Computed values

CsTa₉Mo₆N₁₈ in P-62m, No. 189 by r2SCAN+rVV10 -> conventional cell volume 415.1 Å³, number of formula units Z 1
Ba₃As₂O₂Se₆ in P-3m1, No. 164 by r²SCAN -> unit-cell volume 380.3 Å³, number of formula units Z 1
InAlBi₂ in Pmmn, No. 59 by r²SCAN -> cell volume 222.8 Å³, number of formula units Z 2
Ti₂N₂IF in P2₁/m, No. 11 by r2SCAN+rVV10 -> cell volume V 201.8 Å³, number of atoms in the cell 12, volume per atom 16.82 Å³